Calculated properties

When Cr6US8 [R-3] is calculated with r2SCAN, the volume of the unit cell (hexagonal axes, Z = 3) is 817.2 Å³.

We ran r2SCAN on Sr3BeO4 [R-3c] and found that its volume of the unit cell (hexagonal axes, Z = 6) is 698.4 Å³ and its volume per atom is 14.55 Å³.

We ran r²SCAN0 on spinel MnCr2S4 [Fd-3m] and found that its volume of the unit cell is 1048 Å³, its number of atoms in the cell is 56 and its volume per atom is 18.72 Å³.

When AuAg2Sn [C2/m] is calculated with HSE06, the volume of the unit cell (Z = 2) is 152.0 Å³.

We ran SevenNet-0 (machine-learned potential) on CaO2 [C2/c] and found that its volume of the unit cell (12 atoms) is 156.3 Å³ and its volume per atom is 13.02 Å³.

We ran r2SCAN on Ir3Ge4 [Pnma] and found that its volume of the unit cell (Z = 4) is 446.9 Å³.

When LiMn2O3 [Immm] is calculated with r2SCAN, the volume of the unit cell is 113.2 Å³, the number of formula units Z is 2 and the volume per atom is 9.430 Å³.

We ran PBEsol+U on ScSr2VO6 [P4/mmm] and found that its volume of the unit cell is 123.6 Å³ and its number of atoms in the cell is 10.

When LaWN3 [Pm] is calculated with PBEsol, the volume of the unit cell is 63.75 Å³, the number of atoms in the cell is 5 and the volume per atom is 12.75 Å³.

We ran HSE06+D3 on Zr2N2AtI [C2/c] and found that its volume of the unit cell is 603.3 Å³, its number of formula units Z is 4 and its volume per atom is 25.14 Å³.

When Sr2BiTaO6 [P21/c] is calculated with r²SCAN+rVV10, the volume of the unit cell is 291.4 Å³, the number of atoms in the cell is 20 and the volume per atom is 14.57 Å³.

We ran OFR2 on Heusler Pd2ZrAl [Fm-3m] and found that its volume of the unit cell (16 atoms) is 261.8 Å³.

We ran PET-OMAD-S (machine-learned potential) on Ga3Al3N5P [Cm] and found that its volume of the unit cell is 294.2 Å³ and its number of formula units Z is 2.

When CdAg3 [Pm-3m] is calculated with PBEsol, the volume of the unit cell is 69.44 Å³ and the number of formula units Z is 1.

We ran PBEsol on InAl2PBi2 [P3m1] and found that its volume of the unit cell is 177.2 Å³, its number of formula units Z is 1 and its volume per atom is 29.53 Å³.

We ran MACE-MPA-0 (machine-learned potential) on Ag2Cu3 [R-3m] and found that its volume of the unit cell (hexagonal axes, 15 atoms) is 219.7 Å³ and its volume per atom is 14.65 Å³.

When Ag2HgSiO4 [Pmn21] is calculated with r2SCAN, the volume of the unit cell (16 atoms) is 228.6 Å³.

We ran PBE on Na2ZnS2 [Ibam] and found that its volume of the unit cell is 431.4 Å³ and its number of atoms in the cell is 20.

We ran HSE06 on In7GaO12 [C2/c] and found that its volume of the unit cell is 1010 Å³ and its number of formula units Z is 4.

We ran r2SCAN on BaZnGeSi2 [I-4m2] and found that its volume of the unit cell is 213.3 Å³, its number of formula units Z is 2 and its volume per atom is 21.33 Å³.

When ordered In0.2Al0.8P0.8As0.2 [R3m] is calculated with r2SCAN, the volume of the unit cell (hexagonal axes, 30 atoms) is 657.9 Å³.

We ran r2SCAN on Cs2U3O8(TeO3)2 [P-1] and found that its volume of the unit cell is 414.5 Å³ and its number of formula units Z is 1.

We ran BEEF-vdW on TaCoAl5 [P4/mmm] and found that its volume of the unit cell is 108.2 Å³, its number of formula units Z is 1 and its volume per atom is 15.46 Å³.

When KTlO2 [R-3m] is calculated with PW91, the volume of the unit cell (hexagonal axes) is 198.6 Å³, the number of atoms in the cell is 12 and the volume per atom is 16.55 Å³.